Computed values

La2CoInGa (space group P4/mmm); r2SCAN meta-GGA; Co quadrupolar coupling magnitude 153 MHz; highest ν_NQR(Co) 32.8 MHz; electric field gradient Vzz at In -14.4 ×10²¹ V/m²; EFG asymmetry parameter η at the In site 0.00; In quadrupolar coupling magnitude 268 MHz; highest ν_NQR(In) 44.7 MHz
Ta4NiSi (space group P4/mcc); r2SCAN meta-GGA; Ni quadrupolar coupling magnitude 19.8 MHz; highest ν_NQR(Ni) 9.90 MHz; electric field gradient Vzz at Si 3.45 ×10²¹ V/m²; EFG asymmetry parameter η at the Si site 0.00